{"formula": "monoclinic Ga2O3(100) on top of orthorhombic BaPdS2(110)", "xc": "r2SCAN+rVV10 with HSE06 band edges", "valence offset (film less substrate) [eV]": -3.38, "conduction offset (film less substrate) [eV]": -0.416}
{"formula": "Immm LiC(101) on Fd-3m Si(100), fit 3", "xc": "r2SCAN+rVV10 with HSE06 band edges", "valence offset (film less substrate) [eV]": -3.28, "conduction offset (film less substrate) [eV]": 0.244}
{"formula": "monoclinic NiWO4(120) on top of triclinic HfZrO4(001) [baddeleyite (001)]", "xc": "r2SCAN+rVV10 with HSE06 band edges", "valence offset (film less substrate) [eV]": 0.60, "conduction offset (film less substrate) [eV]": -0.88}
{"formula": "cubic SiC2N4(110) on top of orthorhombic SrH2(001)", "xc": "r2SCAN+rVV10 with HSE06 band edges", "valence offset (film less substrate) [eV]": -1.79, "conduction offset (film less substrate) [eV]": -0.44}
{"formula": "tetragonal CuInSe2(110) on top of cubic CuBr(110)", "xc": "DFT-HSE06", "remark": "not checked against measurements", "valence offset (film less substrate) [eV]": 0.15, "conduction offset (film less substrate) [eV]": -1.29}
{"formula": "rhombohedral InSe(0001) on top of cubic ZnSe(111)A", "xc": "r2SCAN+rVV10 with HSE06 band edges", "valence offset (film less substrate) [eV]": -0.65, "conduction offset (film less substrate) [eV]": -1.86}
{"formula": "tetragonal CdSnP2(100) on top of tetragonal MgGeAs2(001), fit 3", "xc": "r2SCAN+rVV10", "remark": "not checked against measurements", "valence offset (film less substrate) [eV]": -0.11, "conduction offset (film less substrate) [eV]": -0.49}
{"formula": "tetragonal InGaSb2(100) [zincblende (110)] on top of orthorhombic Ba5Sb4(201)", "xc": "r2SCAN+rVV10 with HSE06 band edges", "valence offset (film less substrate) [eV]": 0.304, "conduction offset (film less substrate) [eV]": -0.298}
{"formula": "orthorhombic PbO(100) on top of orthorhombic Si2N2O(100)", "xc": "r2SCAN+rVV10 with HSE06 band edges", "valence offset (film less substrate) [eV]": 1.62, "conduction offset (film less substrate) [eV]": -2.13}
{"formula": "cubic GaAs(110) on top of cubic LiZnP(110)", "xc": "r2SCAN+rVV10 with HSE06 band edges", "valence offset (film less substrate) [eV]": 0.128, "conduction offset (film less substrate) [eV]": -0.418}
{"formula": "orthorhombic Bi2GeO5(100) on top of tetragonal Cu2CdSnS4(001)", "xc": "r2SCAN+rVV10 with HSE06 band edges", "valence offset (film less substrate) [eV]": -2.84}
{"formula": "tetragonal PdS(001) on top of tetragonal TeO2(101)", "xc": "r2SCAN+rVV10 with HSE06 band edges", "valence offset (film less substrate) [eV]": 1.87, "conduction offset (film less substrate) [eV]": -1.37}